DFT results

Within GGA-PBEsol, Cd substituting for Au in MgScPtAu (F-43m) (1 out of 16) is found to have a ΔE_sub of 0.87 eV.

Within r²SCAN, Fe substituting for Cu (site 1 of 3) in Ca3Cu4 (R-3) (1 out of 16) (remark: doubtful) is found to have a ΔE_sub of 1.31 eV.

Within BLYP, P substituting for S (site 5 of 5) in ordered CdS0.625Te0.375 (Cm) (1 out of 10) (remark: doubtful: it includes the strain energy of another functional's geometry) is found to have a ΔE_sub of 1.79 eV.

Ge substituting for In (site 2 of 6) in In6NP4As (P3m1) (1 out of 18) was studied in r²SCAN (remark: doubtful), where its ΔE_sub equals 1.03 eV.

Within HSE, Cu substituting for Pt in a sheet of PtPdTe3S (1 in 4) (remark: doubtful: it includes the strain energy of another functional's geometry) is found to have a ΔE_sub of 1.74 eV.

Ge substituting for C in CuC2N3 (Cmcm) (1 in 12) was studied in r²SCAN (remark: doubtful: it includes the strain energy of another functional's geometry), where its ΔE_sub equals 2.04 eV.

Au substituting for Hg in K2HgSnSe4 (I-42m) (1 out of 4) was studied in HSE, where its ΔE_sub equals 1.64 eV.

Cl substituting for O (site 3 of 3) in La2CrO6 (C2/c) (1 out of 24) was studied in HSE, where its ΔE_sub equals 1.24 eV.

Al substituting for Si in B20 nickel monosilicide (P213) (1 out of 16) was studied in r²SCAN, where its ΔE_sub equals -1.10 eV.

Ga substituting for B in Rh6BSn4 (P63/mmc) (1 out of 4) was studied in HSE, where its ΔE_sub equals 2.00 eV.

Within HSE, Sn substituting for Ga in GaBPAs (R3m) ((0001) biaxial strain ε_∥ = -1.2% (ordered-cell indexing), 1 of 7 sublattice sites) (remark: doubtful: it includes the strain energy of another functional's geometry) is found to have a ΔE_sub of 2.53 eV.

Within r2SCAN+D3(BJ), Cl substituting for Te in Cu3NbS2Te2 (Cmm2) (1 out of 8) is found to have a ΔE_sub of 0.22 eV.

Within optPBE-vdW, Pt substituting for Al (site 1 of 3) in ZrGa2-type TiAl2 (1 out of 24) (remark: doubtful: it includes the strain energy of another functional's geometry) is found to have a ΔE_sub of -1.35 eV.

Within BEEF-vdW, Nb substituting for Ta in TaWMoCo9 (R3m) (1 out of 4) is found to have a ΔE_sub of 0.20 eV.

O substituting for C (site 2 of 2) in Zr5C4N (C2/m) (1 in 12) was studied in MACE-MPA-0 (machine-learned potential), where its ΔE_sub equals -4.14 eV.

Within HSE, As substituting for O (next to 4 Al) in magnesium aluminate (Cmcm) (1 out of 40) is found to have a ΔE_sub of 10.91 eV.